DFT results

crystal	symmetry	theory	result
magnesium germanium nitride	P3m1	DFT-PBEsol	unit-cell volume (Z = 1) 47.89 Å³; volume per atom 11.97 Å³
Zr$_{2}$SSe$_{2}$Te	P3m1	DFT (LDA)	volume of the unit cell (6 atoms) 147.1 Å³
cubic bismuth trifluoride	-	DFT (r2SCAN)	conventional cell volume (Z = 4) 186.1 Å³
LiYS$_{2}$	R3m	PET-OMat-S (machine-learned potential)	cell volume V (hexagonal axes) 257.4 Å³; number of atoms in the cell 12; volume per atom 21.45 Å³
CsRbPdHgI$_{6}$	I$\bar{4}$m2	MACE-MPA-0 (machine-learned potential)	unit-cell volume 912.7 Å³; number of formula units Z 2
LaPdAg2In4	R-3m	DFT (r2SCAN)	unit cell volume (hexagonal axes) 540.0 Å³; number of atoms in the cell 24
potassium nonahydridorhenate	P$\bar{6}$2m	DFT (LDA)	volume of the unit cell 396.4 Å³; number of atoms in the cell 36
CsNaK$_{4}$I$_{6}$	C2/m	DFT-PBEsol	volume of the conventional unit cell (Z = 2) 1039 Å³